| crystal | symmetry | theory | remark | result |
|---|---|---|---|---|
| Na6PtF12 | P-1 | r2SCAN shifted to the HSE06 gap | - | computed onset above band gap 0.02 eV; onset of direct absorption at 10 per μm 2.16 eV; direct absorption at 589 nm 0.00 per μm; efficiency of an ideal solar cell 0.5 μm thick by direct absorption 18.3 % |
| OSb2Se2 | C2/m | r2SCAN+rVV10 shifted to the HSE06 gap | - | computed onset above band gap 0.12 eV; onset of direct absorption at 10 per μm 2.38 eV; direct absorption at 589 nm 3.2 per μm; efficiency of an ideal solar cell 0.5 μm thick by direct absorption 27.3 % |
| AlCu2InTe4 | I-4 | r2SCAN+rVV10 shifted to the HSE06 gap | - | computed onset above band gap 0.03 eV; onset of direct absorption at 10 per μm 2.27 eV; direct absorption at 589 nm 5.7 per μm; efficiency of an ideal solar cell 0.5 μm thick by direct absorption 29.5 % |
| Cu2GeS2Se2Zn | Pmn21 | r2SCAN shifted to the HSE06 gap | - | computed onset above band gap 0.15 eV; onset of direct absorption at 10 per μm 2.37 eV; direct absorption at 589 nm 5.4 per μm; efficiency of an ideal solar cell 0.5 μm thick by direct absorption 28.5 % |
| MgTiNi2Bi2 | I-42d | r2SCAN shifted to the HSE06 gap with spin–orbit coupling | - | computed onset above band gap 0.27 eV; onset of direct absorption at 10 per μm 0.91 eV; direct absorption at 589 nm 52 per μm; efficiency of an ideal solar cell 0.5 μm thick by direct absorption 10.4 % |
| Ca3N6Pu2Th | C2/m | r2SCAN shifted to the HSE06 gap | - | computed onset above band gap 0.00 eV; onset of direct absorption at 10 per μm 1.40 eV; direct absorption at 589 nm 13 per μm; efficiency of an ideal solar cell 0.5 μm thick by direct absorption 33.5 % |
| Bi2SrTe4 | Cmcm | r2SCAN+rVV10 shifted to the HSE06 gap | - | computed onset above band gap 0.26 eV; onset of direct absorption at 10 per μm 1.54 eV; direct absorption at 589 nm 44 per μm; efficiency of an ideal solar cell 0.5 μm thick by direct absorption 25.4 % |
| CrSbSe | P21/c | r2SCAN shifted to the HSE06 gap | - | computed onset above band gap 0.35 eV; onset of direct absorption at 10 per μm 1.57 eV; direct absorption at 589 nm 37 per μm; efficiency of an ideal solar cell 0.5 μm thick by direct absorption 16.2 % |
| NbIBrCl2 | Immm | r2SCAN+rVV10 shifted to the HSE06 gap | - | computed onset above band gap 0.04 eV; onset of direct absorption at 10 per μm 2.60 eV; direct absorption at 589 nm 1.2 per μm; efficiency of an ideal solar cell 0.5 μm thick by direct absorption 19.7 % |
| Tl3Ho2TmSe6 | C2/m | r2SCAN+rVV10 shifted to the HSE06 gap | 4f levels left out | computed onset above band gap 1.31 eV; onset of direct absorption at 10 per μm 3.41 eV; direct absorption at 589 nm 0.00 per μm; efficiency of an ideal solar cell 0.5 μm thick by direct absorption 3.1 % |
| Ca3CeP6Th2 | C2/m | r2SCAN+rVV10 shifted to the HSE06 gap | - | computed onset above band gap 0.47 eV; onset of direct absorption at 10 per μm 1.50 eV; direct absorption at 589 nm 33 per μm; efficiency of an ideal solar cell 0.5 μm thick by direct absorption 19.6 % |
| Ca2Cl8MnTl | P2/m | r2SCAN+U+rVV10 shifted to the HSE06 gap | - | computed onset above band gap 0.28 eV; onset of direct absorption at 10 per μm 1.01 eV; direct absorption at 589 nm 2.2 per μm; efficiency of an ideal solar cell 0.5 μm thick by direct absorption 9.1 % |
| I2SnTb2 | R-3m | r2SCAN+rVV10 shifted to the HSE06 gap | 4f levels left out | computed onset above band gap 0.53 eV; onset of direct absorption at 10 per μm 0.77 eV; direct absorption at 589 nm 20 per μm; efficiency of an ideal solar cell 0.5 μm thick by direct absorption 1.5 % |
| Cd3GeO5 | P4/nmm | r2SCAN shifted to the HSE06 gap | - | computed onset above band gap 0.76 eV; onset of direct absorption at 10 per μm 3.34 eV; direct absorption at 589 nm 0.034 per μm; efficiency of an ideal solar cell 0.5 μm thick by direct absorption 7.2 % |
| Ac2O5Tc | I4/m | r2SCAN shifted to the HSE06 gap | - | computed onset above band gap 0.05 eV; onset of direct absorption at 10 per μm 3.21 eV; direct absorption at 589 nm 4.5 per μm; efficiency of an ideal solar cell 0.5 μm thick by direct absorption 19.5 % |
| Cs3La2PuS6 | C2/m | r2SCAN+rVV10 shifted to the HSE06 gap | - | computed onset above band gap 0.54 eV; onset of direct absorption at 10 per μm 4.39 eV; direct absorption at 589 nm 0.00 per μm; efficiency of an ideal solar cell 0.5 μm thick by direct absorption 4.7 % |
| Bi2HfS5 | Cmcm | r2SCAN shifted to the HSE06 gap with spin–orbit coupling | - | computed onset above band gap 0.04 eV; onset of direct absorption at 10 per μm 1.86 eV; direct absorption at 589 nm 19 per μm; efficiency of an ideal solar cell 0.5 μm thick by direct absorption 29.8 % |
| Bi2Ca2CsK | P4mm | r2SCAN shifted to the HSE06 gap with spin–orbit coupling | - | computed onset above band gap 0.23 eV; onset of direct absorption at 10 per μm 2.02 eV; direct absorption at 589 nm 13 per μm; efficiency of an ideal solar cell 0.5 μm thick by direct absorption 26.7 % |
| AgCr2O8Y | I-4 | r2SCAN shifted to the HSE06 gap | - | computed onset above band gap 0.20 eV; onset of direct absorption at 10 per μm 2.83 eV; direct absorption at 589 nm 0.00 per μm; efficiency of an ideal solar cell 0.5 μm thick by direct absorption 8.6 % |
| Cd2IP3 | C2/c | r2SCAN shifted to the HSE06 gap | - | computed onset above band gap 0.57 eV; onset of direct absorption at 10 per μm 2.60 eV; direct absorption at 589 nm 0.00 per μm; efficiency of an ideal solar cell 0.5 μm thick by direct absorption 11.2 % |
| K3LaTe6Y2 | C2/m | r2SCAN+rVV10 shifted to the HSE06 gap | - | computed onset above band gap 0.77 eV; onset of direct absorption at 10 per μm 2.97 eV; direct absorption at 589 nm 0.00 per μm; efficiency of an ideal solar cell 0.5 μm thick by direct absorption 5.0 % |
| HfLa3S8Tl3 | R-3m | r2SCAN+rVV10 shifted to the HSE06 gap | - | computed onset above band gap 0.89 eV; onset of direct absorption at 10 per μm 3.27 eV; direct absorption at 589 nm 0.049 per μm; efficiency of an ideal solar cell 0.5 μm thick by direct absorption 8.3 % |
| EuHCl | P4/nmm | r2SCAN shifted to the HSE06 gap | - | computed onset above band gap 0.07 eV; onset of direct absorption at 10 per μm 3.28 eV; direct absorption at 589 nm 0.00 per μm; efficiency of an ideal solar cell 0.5 μm thick by direct absorption 14.6 % |
| C22H12Cl2 | P21/c | r2SCAN+rVV10 shifted to the HSE06 gap | - | computed onset above band gap 0.00 eV; onset of direct absorption at 10 per μm 3.00 eV; direct absorption at 589 nm 0.24 per μm; efficiency of an ideal solar cell 0.5 μm thick by direct absorption 24.5 % |
| HfMnN3Sr | P21/m | r2SCAN shifted to the HSE06 gap | - | computed onset above band gap 0.84 eV; onset of direct absorption at 10 per μm 2.17 eV; efficiency of an ideal solar cell 0.5 μm thick by direct absorption 15.6 % |
| C16H8O3 | P-1 | r2SCAN+rVV10 shifted to the HSE06 gap | - | computed onset above band gap 0.01 eV; onset of direct absorption at 10 per μm 2.79 eV; direct absorption at 589 nm 0.00 per μm; efficiency of an ideal solar cell 0.5 μm thick by direct absorption 7.0 % |
| F9Fe3Tl | Amm2 | r2SCAN+U shifted to the HSE06 gap | - | computed onset above band gap 0.09 eV; onset of direct absorption at 10 per μm 3.39 eV; direct absorption at 589 nm 0.19 per μm; efficiency of an ideal solar cell 0.5 μm thick by direct absorption 6.3 % |
| CaMn2O9P2 | Pnma | r2SCAN+U shifted to the HSE06 gap | - | computed onset above band gap 0.49 eV; onset of direct absorption at 10 per μm 2.36 eV; direct absorption at 589 nm 0.00 per μm; efficiency of an ideal solar cell 0.5 μm thick by direct absorption 11.6 % |
| CaFeLaO6V | P1 | r2SCAN+U shifted to the HSE06 gap | - | computed onset above band gap 0.23 eV; onset of direct absorption at 10 per μm 3.29 eV; direct absorption at 589 nm 0.00 per μm; efficiency of an ideal solar cell 0.5 μm thick by direct absorption 5.8 % |
| Hg3I2Te2 | C2/c | r2SCAN+rVV10 shifted to the HSE06 gap | - | computed onset above band gap 0.04 eV; onset of direct absorption at 10 per μm 2.68 eV; direct absorption at 589 nm 0.00 per μm; efficiency of an ideal solar cell 0.5 μm thick by direct absorption 16.5 % |
| HfIr2Li2Sn2Ti | P-4m2 | r2SCAN shifted to the HSE06 gap | - | computed onset above band gap 0.41 eV; onset of direct absorption at 10 per μm 2.33 eV; direct absorption at 589 nm 0.060 per μm; efficiency of an ideal solar cell 0.5 μm thick by direct absorption 15.2 % |
| As2Eu2O8Sr | R-3m | r2SCAN shifted to the HSE06 gap | - | computed onset above band gap 0.83 eV; onset of direct absorption at 10 per μm 3.57 eV; direct absorption at 589 nm 0.00 per μm; efficiency of an ideal solar cell 0.5 μm thick by direct absorption 6.6 % |